## PbF4 (C2/c)
DFT (PBE) results
unit cell volume (Z = 8): 998.0 Å³

## orthorhombic LaInO3 (Pnma, no. 62)
r2SCANh results
unit-cell volume: 279.4 Å³
number of atoms in the cell: 20
volume per atom: 13.97 Å³

## LiNbO3-type MgSnO3
MACE-MPA-0 (machine-learned potential) results
unit cell volume (hexagonal axes, 30 atoms): 346.1 Å³

## Ga4P3Sb (Amm2)
hybrid DFT (HSE06) results
volume of the unit cell (16 atoms): 357.3 Å³
volume per atom: 22.33 Å³

## blue gold (AuIn2)
DFT (r2SCAN) results
unit cell volume (12 atoms): 283.8 Å³

## Ru3Ag (P4/mmm, no. 123)
PET-OMAD-S (machine-learned potential) results
unit cell volume: 56.60 Å³
number of atoms in the cell: 4

## TaNi2P2 (P-3m1, no. 164)
DFT (r2SCAN) results
volume of the unit cell (Z = 1): 66.94 Å³

## FeNi (R-3m, no. 166)
MEAM (force field) results
unit cell volume (hexagonal axes, Z = 3): 68.78 Å³